First-principles data

Crystal	Theory	Remark	Theoretical gap without tail states [eV]
a-Ge₃₂S₂₃.₁Se₄₄.₉	HSE	a learned potential made the glass	2.511